Calculated properties

We ran EAM (force field) on FePt4Pd4 in I4/mmm and found that its unit cell volume (18 atoms) is 258.8 Å³.
When PtNi3Ge2Si2 in Amm2 is calculated with DFT-PBEsol, the conventional cell volume (16 atoms) is 205.4 Å³.
We ran r²SCANh on tetragonal CdAl2GeN4 in I-4 and found that its conventional cell volume (16 atoms) is 185.0 Å³.
When hexagonal ScCu3Zn2 in P63/mmc is calculated with DFT-r2SCAN, the cell volume is 170.5 Å³ and the number of formula units Z is 2.
We ran DFT-r2SCAN on CaRh2O4 in Pnma and found that its cell volume V is 303.2 Å³, its number of formula units Z is 4 and its volume per atom is 10.83 Å³.
When triclinic C12H8Br2AuN4 in P-1 is calculated with r²SCAN+D3(BJ), the cell volume is 337.8 Å³, the number of atoms in the cell is 27 and the volume per atom is 12.51 Å³.
We ran AM05 on YInGa in P3m1 and found that its volume of the unit cell (Z = 1) is 65.83 Å³ and its volume per atom is 21.94 Å³.
When orthorhombic Ba4Se3Te in Pmmm is calculated with MACE-MPA-0 (machine-learned potential), the cell volume V is 311.0 Å³ and the number of formula units Z is 1.
When rhombohedral Sr4PdAg3 in R-3m is calculated with DFT-r2SCAN, the volume of the unit cell (hexagonal axes) is 683.0 Å³ and the number of formula units Z is 3.
When cubic Pt7Zn in Fm-3m is calculated with DFT-r2SCAN, the conventional cell volume (Z = 4) is 480.9 Å³ and the volume per atom is 15.03 Å³.
We ran GFN1-xTB (tight binding) on HfSi3C2Ge2 in P3m1 and found that its volume of the unit cell is 132.9 Å³ and its number of formula units Z is 1.
When rhombohedral GaAlP2 in R3m is calculated with MS2, the cell volume V (hexagonal axes) is 243.3 Å³, the number of formula units Z is 3 and the volume per atom is 20.28 Å³.
We ran DFT-r2SCAN on tetragonal CsSrRh4As4 in P4/mmm and found that its volume of the unit cell (Z = 1) is 219.9 Å³.
We ran Stillinger-Weber (force field) on monoclinic Cd5Hg2STe6 in Cm and found that its unit-cell volume (28 atoms) is 909.1 Å³ and its volume per atom is 32.47 Å³.
We ran SOGGA on monoclinic Zn6Se5O in Pm and found that its conventional cell volume (Z = 1) is 242.4 Å³.
When tetragonal actinium oxybromide (AcOBr) in P4/nmm is calculated with r²SCAN+rVV10, the conventional cell volume is 138.1 Å³ and the number of formula units Z is 2.
When face-centered cubic palladium is calculated with DFT-PBEsol, the cell volume (4 atoms) is 58.46 Å³.
When hexagonal LaZrZn4 in P6/mmm is calculated with DFT-r2SCAN, the cell volume (Z = 1) is 120.9 Å³ and the volume per atom is 20.15 Å³.
When triclinic ordered Mg0.75Zn0.25Ge0.5Si0.5O3 in P1 is calculated with SevenNet-l3i5+D3(BJ) (machine-learned potential), the conventional cell volume is 213.6 Å³ and the number of atoms in the cell is 20.
When rhombohedral Ge2Si3C2 in R3m is calculated with DFT-r2SCAN, the volume of the conventional unit cell (hexagonal axes, 42 atoms) is 629.4 Å³.
We ran DFT-HSE06 on hexagonal Ti2RhPtGa2 in P-6m2 and found that its unit cell volume (Z = 1) is 88.50 Å³.
We ran DFT-r2SCAN on HfTiMo2N4 in C2/m and found that its cell volume V is 166.9 Å³, its number of formula units Z is 2 and its volume per atom is 10.43 Å³.
We ran PET-MAD-S 1.6 (machine-learned potential) on monoclinic In5GaAl2P6Sb2 in Pm and found that its volume of the conventional unit cell is 410.0 Å³ and its number of formula units Z is 1.
When rhombohedral Si2GeSn in R-3m is calculated with DFT (LDA), the unit cell volume (hexagonal axes) is 557.5 Å³ and the number of formula units Z is 6.
We ran PET-OMAD-S (machine-learned potential) on orthorhombic Sr3SSe2 in Immm and found that its cell volume V (Z = 2) is 344.2 Å³ and its volume per atom is 28.68 Å³.
When monoclinic ordered Hg0.5Cd0.5O in C2/m is calculated with HSE06+D3, the cell volume V (8 atoms) is 120.7 Å³.
When hexagonal rubidium fluoride (RbF) in P63/mmc is calculated with DFT-PBE, the unit cell volume is 114.1 Å³ and the number of atoms in the cell is 4.
When CdS in P63mc is calculated with DFT-PBEsol, the unit cell volume is 395.2 Å³ and the number of formula units Z is 8.
We ran DFT-PBEsol on 211 MAX phase Zr2CAl and found that its unit cell volume (8 atoms) is 136.1 Å³.
When tetragonal Sr2Zn3Al5 in P-4m2 is calculated with DFT-r2SCAN, the volume of the unit cell is 210.3 Å³ and the number of formula units Z is 1.
When orthorhombic Y2TeSe2 in Immm is calculated with DFT-HSE06, the unit cell volume is 321.7 Å³ and the number of formula units Z is 2.
We ran DFT-PBEsol on tetragonal LiAgCrO4 in I-4 and found that its unit cell volume (Z = 2) is 200.0 Å³.